formula	space group	theory	result
ZrSe3	P21/m	rev-vdW-DF2	unit cell volume (8 atoms) 190.8 Å³; volume per atom 23.85 Å³
intermetallic SrCa3Pb6Ga2	R3m	PET-OMat-S (machine-learned potential)	cell volume (hexagonal axes) 1104 Å³; number of atoms in the cell 36
Zr2Co2PbBi	P-4m2	r2SCAN meta-GGA	cell volume 119.4 Å³; number of atoms in the cell 6
Zr4Cu4HgGe (zirconium copper mercury germanide)	Cmmm	SevenNet-0 (machine-learned potential)	unit cell volume 346.7 Å³; number of atoms in the cell 20; volume per atom 17.34 Å³
hexagonal hafnium diboride	-	DFT-LDA	unit-cell volume (3 atoms) 28.65 Å³
Te5O4F22	I41/a	r2SCAN meta-GGA	volume of the conventional unit cell (Z = 4) 1887 Å³; volume per atom 15.22 Å³
La2Pd4Ga3Si (lanthanum palladium gallium silicide)	P-4m2	MS-PBEl	unit cell volume 191.8 Å³; number of formula units Z 1
ordered Hg0.5Zn0.5Se	Pna2_1	MACE-MPA-0 (machine-learned potential)	unit cell volume (16 atoms) 432.6 Å³
Sr3PBr3	Pm-3m	r2SCAN+D3(BJ)-ATM	unit-cell volume (7 atoms) 234.8 Å³; volume per atom 33.54 Å³
Al3GaP3As	P1	DFT (PBEsol)	volume of the unit cell 167.7 Å³; number of formula units Z 1
PtAuB2 (platinum gold boride)	F222	r2SCAN meta-GGA	unit cell volume (Z = 4) 225.7 Å³
cadmium germanium arsenide (CdGeAs2)	Fdd2	PET-OMAD-S (machine-learned potential)	volume of the unit cell (32 atoms) 800.6 Å³; volume per atom 25.02 Å³
Mg4La6BC	C2/m	SevenNet-0 (machine-learned potential)	unit cell volume (Z = 2) 696.5 Å³; volume per atom 29.02 Å³
2H-LiNbSe2	P63/mmc	r2SCAN meta-GGA	volume of the conventional unit cell 145.8 Å³; number of formula units Z 2; volume per atom 18.22 Å³
intermetallic TiFe3CoAu	R3m	MACE-MPA-0 (machine-learned potential)	cell volume (hexagonal axes) 237.6 Å³; number of atoms in the cell 18; volume per atom 13.20 Å³
Sr2VGeO6	Fm-3m	DFT (PBEsol)	unit cell volume 446.6 Å³; number of atoms in the cell 40